First-principles data

At the r2SCAN+rVV10 shifted to the HSE06 gap level, triclinic C$_{13}$H$_{18}$N$_4$O$_2$ (space group #2) shows an onset of direct absorption at 1 per μm of 4.85 eV, a computed onset above band gap of 0.01 eV, an onset of direct absorption at 10 per μm of 4.87 eV, a direct absorption at 589 nm of 0.00 per μm and an efficiency of an ideal solar cell 0.5 μm thick by direct absorption of 0.0 %. According to r2SCAN+rVV10 shifted to the HSE06 gap, monoclinic Sn$_2$ICl$_3$ (space group #12) has an onset of direct absorption at 1 per μm of 3.23 eV, a computed onset above band gap of 0.12 eV, an onset of direct absorption at 10 per μm of 3.91 eV, a direct absorption at 589 nm of 0.00 per μm and an efficiency of an ideal solar cell 0.5 μm thick by direct absorption of 2.4 %. At the r2SCAN shifted to the HSE06 gap level, Mg2ZnSe2S (space group Cmc21) shows an onset of direct absorption at 1 per μm of 3.60 eV, a computed onset above band gap of 0.06 eV, an onset of direct absorption at 10 per μm of 4.71 eV, a direct absorption at 589 nm of 0.00 per μm and an efficiency of an ideal solar cell 0.5 μm thick by direct absorption of 0.9 %. According to r2SCAN shifted to the HSE06 gap, monoclinic Rb$_3$PuF$_6$ (space group #5) has an onset of direct absorption at 1 per μm of 5.56 eV, a computed onset above band gap of 2.20 eV, an onset of direct absorption at 10 per μm of 5.99 eV, a direct absorption at 589 nm of 0.00 per μm and an efficiency of an ideal solar cell 0.5 μm thick by direct absorption of 0.1 %. According to r2SCAN+rVV10 shifted to the HSE06 gap, orthorhombic In$_3$(BF$_4$)F$_2$ (space group #63) has an onset of direct absorption at 1 per μm of 3.08 eV, a computed onset above band gap of 0.51 eV, an onset of direct absorption at 10 per μm of 3.30 eV, a direct absorption at 589 nm of 0.00 per μm and an efficiency of an ideal solar cell 0.5 μm thick by direct absorption of 3.0 %. At the r2SCAN+U shifted to the HSE06 gap level, CrNbO4 (space group Pbcn) shows an onset of direct absorption at 1 per μm of 3.69 eV, a computed onset above band gap of 0.18 eV, an onset of direct absorption at 10 per μm of 4.24 eV, a direct absorption at 589 nm of 0.00 per μm and an efficiency of an ideal solar cell 0.5 μm thick by direct absorption of 0.6 %. At the r2SCAN+U shifted to the HSE06 gap level, trigonal CsFe(SeO$_4$)$_2$ (space group #164) shows an onset of direct absorption at 1 per μm of 3.89 eV, a computed onset above band gap of 0.26 eV, an onset of direct absorption at 10 per μm of 4.15 eV, a direct absorption at 589 nm of 0.00 per μm and an efficiency of an ideal solar cell 0.5 μm thick by direct absorption of 0.2 %. At the r2SCAN shifted to the HSE06 gap level, monoclinic barium germanate (space group #15) shows an onset of direct absorption at 1 per μm of 5.63 eV, a computed onset above band gap of 0.48 eV, an onset of direct absorption at 10 per μm of 6.40 eV, a direct absorption at 589 nm of 0.00 per μm and an efficiency of an ideal solar cell 0.5 μm thick by direct absorption of 0.0 %. According to r2SCAN+U shifted to the HSE06 gap, K2Fe(SO4)2·2H2O (space group P-1) has an onset of direct absorption at 1 per μm of 5.70 eV, a computed onset above band gap of 1.35 eV, an onset of direct absorption at 10 per μm of 6.28 eV, a direct absorption at 589 nm of 0.00 per μm and an efficiency of an ideal solar cell 0.5 μm thick by direct absorption of 0.0 %. According to r2SCAN+rVV10 shifted to the HSE06 gap, monoclinic ScBr$_4$ (space group #12) has an onset of direct absorption at 1 per μm of 3.12 eV, a computed onset above band gap of 0.03 eV, an onset of direct absorption at 10 per μm of 4.64 eV, a direct absorption at 589 nm of 0.00 per μm and an efficiency of an ideal solar cell 0.5 μm thick by direct absorption of 2.0 %. At the r2SCAN+rVV10 shifted to the HSE06 gap level, orthorhombic BaIn$_2$ThCl$_8$ (space group #47) shows an onset of direct absorption at 1 per μm of 3.64 eV, a computed onset above band gap of 0.07 eV, an onset of direct absorption at 10 per μm of 3.85 eV, a direct absorption at 589 nm of 0.00 per μm and an efficiency of an ideal solar cell 0.5 μm thick by direct absorption of 0.8 %. According to r2SCAN shifted to the HSE06 gap, monoclinic Ba$_2$Pd(OH)$_6$ (space group #14) has an onset of direct absorption at 1 per μm of 4.33 eV, a computed onset above band gap of 0.09 eV, an onset of direct absorption at 10 per μm of 5.94 eV, a direct absorption at 589 nm of 0.00 per μm and an efficiency of an ideal solar cell 0.5 μm thick by direct absorption of 0.0 %. According to r2SCAN shifted to the HSE06 gap, orthorhombic RbLiY$_2$O$_4$ (space group #63) has an onset of direct absorption at 1 per μm of 5.69 eV, a computed onset above band gap of 0.53 eV, an onset of direct absorption at 10 per μm of 6.10 eV, a direct absorption at 589 nm of 0.00 per μm and an efficiency of an ideal solar cell 0.5 μm thick by direct absorption of 0.0 %. According to r2SCAN shifted to the HSE06 gap, NaCaP3O9 (space group P-1) has an onset of direct absorption at 1 per μm of 8.20 eV, a computed onset above band gap of 0.66 eV, an onset of direct absorption at 10 per μm of 9.30 eV, a direct absorption at 589 nm of 0.00 per μm and an efficiency of an ideal solar cell 0.5 μm thick by direct absorption of 0.0 %. According to r2SCAN+U shifted to the HSE06 gap, LiTl2MnF6 (space group I4/mmm) has an onset of direct absorption at 1 per μm of 3.15 eV, a computed onset above band gap of 0.10 eV, an onset of direct absorption at 10 per μm of 5.96 eV, a direct absorption at 589 nm of 0.00 per μm and an efficiency of an ideal solar cell 0.5 μm thick by direct absorption of 2.1 %. According to r2SCAN+rVV10 shifted to the HSE06 gap, trigonal Rb$_3$HCl$_2$ (space group #164) has an onset of direct absorption at 1 per μm of 4.96 eV, a computed onset above band gap of 0.52 eV, an onset of direct absorption at 10 per μm of 5.18 eV, a direct absorption at 589 nm of 0.00 per μm and an efficiency of an ideal solar cell 0.5 μm thick by direct absorption of 0.0 %. At the r2SCAN shifted to the HSE06 gap level, Rb2Tl2PdO6 (space group C2/m) shows an onset of direct absorption at 1 per μm of 3.38 eV, a computed onset above band gap of 0.50 eV, an onset of direct absorption at 10 per μm of 3.55 eV, a direct absorption at 589 nm of 0.00 per μm and an efficiency of an ideal solar cell 0.5 μm thick by direct absorption of 1.7 %. According to r2SCAN shifted to the HSE06 gap, tetragonal Bi$_2$InO$_4$Cl (space group #123) has an onset of direct absorption at 1 per μm of 3.11 eV, a computed onset above band gap of 0.55 eV, an onset of direct absorption at 10 per μm of 4.68 eV, a direct absorption at 589 nm of 0.00 per μm and an efficiency of an ideal solar cell 0.5 μm thick by direct absorption of 2.4 %. At the r2SCAN shifted to the HSE06 gap level, trigonal NaSrScF$_6$ (space group #163) shows an onset of direct absorption at 1 per μm of 9.40 eV, a computed onset above band gap of 0.04 eV, an onset of direct absorption at 10 per μm of 9.45 eV, a direct absorption at 589 nm of 0.00 per μm and an efficiency of an ideal solar cell 0.5 μm thick by direct absorption of 0.0 %. At the r2SCAN shifted to the HSE06 gap level, monoclinic K$_4$Ti$_2$(O$_2$)$_2$F$_8$·H$_2$O (space group #15) shows an onset of direct absorption at 1 per μm of 4.68 eV, a computed onset above band gap of 0.00 eV, an onset of direct absorption at 10 per μm of 4.70 eV, a direct absorption at 589 nm of 0.00 per μm and an efficiency of an ideal solar cell 0.5 μm thick by direct absorption of 0.0 %. At the r2SCAN+U shifted to the HSE06 gap level, rhombohedral manganese fluorosilicate (space group #148) shows an onset of direct absorption at 1 per μm of 7.38 eV, a computed onset above band gap of 0.46 eV, an onset of direct absorption at 10 per μm of 9.83 eV, a direct absorption at 589 nm of 0.00 per μm and an efficiency of an ideal solar cell 0.5 μm thick by direct absorption of 0.0 %. At the r2SCAN shifted to the HSE06 gap level, rhombohedral LiTl(BF$_4$)$_2$ (space group #148) shows an onset of direct absorption at 1 per μm of 7.63 eV, a computed onset above band gap of 0.44 eV, an onset of direct absorption at 10 per μm of 7.64 eV, a direct absorption at 589 nm of 0.00 per μm and an efficiency of an ideal solar cell 0.5 μm thick by direct absorption of 0.0 %. According to r2SCAN+rVV10 shifted to the HSE06 gap, rhombohedral plutonium oxychloride (space group #166) has an onset of direct absorption at 1 per μm of 3.04 eV, a computed onset above band gap of 0.05 eV, an onset of direct absorption at 10 per μm of 3.04 eV, a direct absorption at 589 nm of 0.00 per μm and an efficiency of an ideal solar cell 0.5 μm thick by direct absorption of 4.1 %. At the r2SCAN+rVV10 shifted to the HSE06 gap level, monoclinic AgScCl$_4$ (space group #12) shows an onset of direct absorption at 1 per μm of 3.68 eV, a computed onset above band gap of 0.54 eV, an onset of direct absorption at 10 per μm of 3.83 eV, a direct absorption at 589 nm of 0.00 per μm and an efficiency of an ideal solar cell 0.5 μm thick by direct absorption of 0.6 %.